## InOF (Pbcm)
r²SCAN+rVV10 results
unit cell volume: 148.7 Å³
number of formula units Z: 4

## CrFeCo4Al2 (R-3m)
SevenNet-0 (machine-learned potential) results
unit-cell volume (hexagonal axes, Z = 3): 278.4 Å³
volume per atom: 11.60 Å³

## Ba3CaZn4Ge4 (C2/m)
PET-OMat-S (machine-learned potential) results
volume of the conventional unit cell: 648.1 Å³
number of atoms in the cell: 24

## Sr3SiO (Pnma)
HSE06 results
unit cell volume (Z = 4): 512.4 Å³

## In3AlP2Sb2 (R3m)
SevenNet-l3i5 (machine-learned potential) results
volume of the conventional unit cell (hexagonal axes): 709.5 Å³
number of atoms in the cell: 24

## Y3AgCd2 (P-3m1)
r2SCAN results
unit cell volume: 151.9 Å³
number of atoms in the cell: 6
volume per atom: 25.32 Å³

## Pb2Sn2SeTe3 (R-3m)
MACE-MPA-0 (machine-learned potential) results
unit cell volume (hexagonal axes): 784.6 Å³
number of formula units Z: 3

## trirutile LiFe2F6 (P42nm)
r²SCAN+U results
unit cell volume (18 atoms): 202.1 Å³

## HfTiO4 (P4/mmm)
PBEsol results
unit-cell volume (6 atoms): 59.20 Å³

## Li4Sn (C2/m)
r²SCAN+rVV10 results
unit-cell volume: 178.0 Å³
number of atoms in the cell: 10

## NaLiGa2Se4 (C2221)
PBEsol results
conventional cell volume: 814.9 Å³
number of atoms in the cell: 32

## Cd5S4Te (R-3m)
LDA results
cell volume (hexagonal axes): 625.8 Å³
number of formula units Z: 3
volume per atom: 20.86 Å³